Simulation summary

r²SCAN gives orthorhombic K2Se3 (Cmc2_1) a net moment per formula unit of 0.00 μB.
r²SCAN gives monoclinic Fe4RhPt (P2/m) (remark: another spin order may be lower) a net moment per formula unit of 13.52 μB.